{"compound": "hexagonal BaCuP", "space_group": "P6_3/mmc, hexagonal", "method": "DFT-r2SCAN", "free-carrier plasma frequency [eV]": 0.67, "√⟨v_F²⟩ [×10⁵ m/s]": 2.33, "product of resistivity and mean free path [×10⁻¹⁶ Ω m²]": 292, "ħω_p,min [eV]": 0.39, "ħω_p (max) [eV]": 0.78, "product of bulk resistivity and mean free path (ρ_0λ) along the optimal axis [×10⁻¹⁶ Ω m²]": 236}
{"compound": "Ta3Nb3As3Sb2P", "space_group": "C2", "system": "at 2 GPa", "method": "DFT-r2SCAN", "unit-cell parameter a [Å]": 4.977, "lattice constant b [Å]": 11.82, "unit-cell edge length c [Å]": 7.829, "volumetric mass density [g/cm3]": 10.02, "average nearest-neighbor distance ⟨d_NN⟩ [Å]": 2.603, "min. Nb–1NN distance [Å]": 2.588}
{"compound": "tetragonal cadmium silicon arsenide (110) on tetragonal magnesium germanium arsenide (110)", "method": "r²SCAN+rVV10 with dielectric-dependent hybrid r²SCAN band edges", "remark": "not checked against measurements", "valence band offset (CdSiAs2 relative to MgGeAs2) [eV]": 0.16, "conduction band offset (CdSiAs2 relative to MgGeAs2) [eV]": 0.02}
{"compound": "orthorhombic Ce4O3Cl4", "space_group": "Pmm2, orthorhombic", "method": "r²SCAN+U", "electron effective mass along a [mₑ]": 1.9, "m_e*[010] [mₑ]": 2.1, "conduction-band effective mass along c [mₑ]": 17}
{"compound": "tetragonal Co4RhAl5", "space_group": "P4/mmm, tetragonal", "method": "DFT-r2SCAN", "stiffness coefficient c11 [GPa]": 300, "stiffness coefficient c12 [GPa]": 133, "stiffness coefficient c13 [GPa]": 120, "stiffness coefficient c33 [GPa]": 363, "stiffness coefficient c44 [GPa]": 147, "stiffness coefficient c66 [GPa]": 154}
{"compound": "orthorhombic Sn2(BF4)F3", "space_group": "Pnma, orthorhombic", "method": "r²SCAN and r²SCAN+rVV10", "highest polar LO phonon frequency [1/cm]": 1106}
{"compound": "rhombohedral MgGd3O", "space_group": "R-3m, rhombohedral", "method": "DFT-PBEsol", "elastic stiffness coefficient c33 [GPa]": 125.7, "elastic stiffness coefficient c44 [GPa]": 42.25, "largest atomic spin magnetic moment [μ_B]": 6.967, "ν (Hill average)": 0.244, "longitudinal wave speed c_L in a polycrystal [km s⁻¹]": 4.061, "transverse sound velocity v_t of the polycrystalline aggregate [km s⁻¹]": 2.363}
{"compound": "WTc2H", "space_group": "Immm", "system": "(013) surface", "method": "r²SCAN+rVV10", "electron work function [eV]": 4.95}
{"compound": "monoclinic AuAsOS", "space_group": "P2_1, monoclinic", "system": "nitrogen substitutional on oxygen (N_O), at (0.3, 0.63, 0.62), Wyckoff 2a", "method": "DD-RSH-CAM", "(+/0) charge transition level above the VBM [eV]": 0.16, "donor ionization energy (+/0) [eV]": 3.40, "acceptor ionization energy (0/-) [eV]": 1.50, "(0/-) charge transition level below the CBM [eV]": 2.06}
{"compound": "tetragonal HfSnO4", "space_group": "P-42_1m, tetragonal", "method": "DFT-r2SCAN", "remark": "doubtful: two programs disagree under PBEsol", "mean κ_lat (T = 300 K) [W/mK]": 21.89, "c-axis lattice thermal conductivity at 300 K [W/mK]": 26.26, "average κ_L at 300 K (isotopically pure) [W/mK]": 22.23}
{"compound": "tetragonal K8Tl3Ta2O6F9", "space_group": "I4mm, tetragonal", "method": "DFT-r2SCAN", "calculated VBM–CBM gap [eV]": 2.15}
{"compound": "Cs6CaS4", "space_group": "P63mc", "method": "r²SCAN+rVV10", "Ca-site V_zz [×10²¹ V/m²]": 0.20, "electric field gradient asymmetry η at the calcium nucleus": 0.00, "Ca quadrupolar coupling magnitude [MHz]": 0.200, "Ca NQR frequency ν_NQR (highest line) [MHz]": 0.043}